Calculated properties

Task: estimate the PET-OMAD-S (machine-learned potential) result for Ba$_3$Li (Fm-3m).
Answer: cell volume V 761.7 Å³ and number of atoms in the cell 16

Q: What does r2SCAN give for NbCoSi (Pnma)?
A: The volume of the conventional unit cell (12 atoms) is 158.1 Å³.

Q: What does PBEsol give for Sr$_3$CaS$_3$O (P4/mmm)?
A: The cell volume (8 atoms) is 189.6 Å³.

Q: What does PBEsol give for Li$_5$F$_3$Cl$_2$ (R-3m)?
A: The volume of the unit cell (hexagonal axes, 30 atoms) is 338.2 Å³.

Q: What does r2SCAN+rVV10 give for TlHSe (I4mm)?
A: The cell volume (6 atoms) is 155.1 Å³ and the volume per atom is 25.85 Å³.

Task: estimate the PBE result for LiRuIn2 (Fm-3m).
Answer: cell volume V (16 atoms) 281.8 Å³

Task: estimate the HSE06 result for Cu$_2$BeGeTe$_4$ (I-4).
Answer: unit cell volume (16 atoms) 411.5 Å³

Task: estimate the WC result for In (Fm-3m).
Answer: cell volume (4 atoms) 103.2 Å³ and volume per atom 25.79 Å³

Q: What does HSE06+D3 give for ordered Cd$_{0.5}$Zn$_{0.5}$S (Pna2$_1$)?
A: The unit cell volume (16 atoms) is 347.2 Å³.

Q: What does PET-OMat-S (machine-learned potential) give for NaLiTa2O6 (R32)?
A: The cell volume V (hexagonal axes) is 348.1 Å³ and the number of atoms in the cell is 30.

Q: What does PBEsol give for RbO (P-62m)?
A: The unit cell volume (12 atoms) is 247.1 Å³ and the volume per atom is 20.59 Å³.

Q: What does SevenNet-l3i5 (machine-learned potential) give for CaYCu$_2$Ga$_4$ (Amm2)?
A: The cell volume (16 atoms) is 291.3 Å³ and the volume per atom is 18.21 Å³.